First-principles data

| Formula | Space group | Theory | Remark | Result |
|---|---|---|---|---|
| Nb2MoAu | Ama2 | DFT (r2SCAN) | - | magnetic moment per formula unit 0.00 μB |
| NiCoFe$_{5}$ | R3m, #160 | DFT (r2SCAN) | another spin order may be lower | net moment 15.49 μB/formula unit |